Calculated properties

- Au₄Sn₂BiSb in I4/mmm, No. 139: DFT-r2SCAN E above hull 42 meV per atom, energy of cohesion 3.17 eV/atom, electronic DOS g(EF) 0.46 per eV per atom, band-structure Sommerfeld coefficient γ_band 8.72 mJ/(mol K²), mass per unit volume 11.86 g/cm³, formation energy E_f calculated with spin–orbit coupling (SOC) -0.020 eV/atom
- NiRh6Zn in C2/m: DFT-r2SCAN E above hull 22 meV per atom, energy of cohesion 4.93 eV/atom, electronic DOS g(EF) 0.86 per eV per atom, band-structure Sommerfeld coefficient γ_band 16.24 mJ/(mol K²), mass per unit volume 11.55 g/cm³
- Cu₇Ag in Cmmm, No. 65: DFT-r2SCAN E above hull 57 meV per atom, energy of cohesion 3.71 eV/atom, electronic DOS g(EF) 0.28 per eV per atom, band-structure Sommerfeld coefficient γ_band 5.36 mJ/(mol K²), mass per unit volume 9.41 g/cm³
- La₃Pd₄Ag₂ in C2/m, No. 12: DFT-r2SCAN E above hull 71 meV per atom, energy of cohesion 4.41 eV/atom, electronic DOS g(EF) 0.51 per eV per atom, band-structure Sommerfeld coefficient γ_band 10.80 mJ/(mol K²), mass per unit volume 8.58 g/cm³
- SrZn₂Al in Cmcm, No. 63: DFT-r2SCAN E above hull 65 meV per atom, energy of cohesion 2.32 eV/atom, electronic DOS g(EF) 0.35 per eV per atom, band-structure Sommerfeld coefficient γ_band 3.32 mJ/(mol K²), mass per unit volume 4.57 g/cm³
- Sc2ZrNi9 in R-3m: DFT-r2SCAN E above hull 12 meV per atom, energy of cohesion 5.04 eV/atom, electronic DOS g(EF) 0.85 per eV per atom, band-structure Sommerfeld coefficient γ_band 24.0 mJ/(mol K²), mass per unit volume 7.62 g/cm³
- Sc4Mo2Sn3C3 in C2/c: DFT-r2SCAN E above hull 0.0 meV per atom, energy of cohesion 5.61 eV/atom, electronic DOS g(EF) 0.23 per eV per atom, band-structure Sommerfeld coefficient γ_band 6.6 mJ/(mol K²), mass per unit volume 6.42 g/cm³, formation energy E_f calculated with spin–orbit coupling (SOC) -0.614 eV/atom
- Mg₂In₇ in P-31m, No. 162: DFT-r2SCAN E above hull 33 meV per atom, energy of cohesion 2.29 eV/atom, electronic DOS g(EF) 0.39 per eV per atom, band-structure Sommerfeld coefficient γ_band 8.28 mJ/(mol K²), mass per unit volume 6.30 g/cm³